First-principles data

gallium-doped germanium grown at 900 °C with a dopant concentration of 10^20.11 cm⁻³ | VASP (PBEsol with hybrid band edges) | common logarithm of the number of holes per cubic centimeter: 20.11 | acceptor transition level relative to the VBM: 0.00817 eV | dopant supersaturation: -0.400 eV
trigonal WMoCV [P3m1] | r2SCAN | density of states within about 0.2 eV of the Fermi energy: 0.931 states/eV per atom | mean Fermi speed: 2.701 10⁵ m/s | orientationally averaged unscreened plasma frequency: 4.319 eV | intraband plasma energy for polarisation parallel to the basal plane: 5.170 eV | free-carrier plasma energy in the c direction: 1.585 eV | (ρλ)_avg over directions: 9.206 10⁻¹⁶ Ω m²
MgSnP2 [I-42d] | HSE06 | calculated smallest valence-to-conduction band separation at the same k-point: 2.14 eV
tetragonal LaNbO4 [I4_1/amd] | r2SCAN | density: 4.96 g cm⁻³ | energy relative to competing phases: 77 meV/atom | atomization energy per atom: 6.97 eV/atom; vs experimental value: LaNbO4 (monoclinic, C2/c): density = 5.906 g/cm³ (powder, X-ray density, XRD unit cell)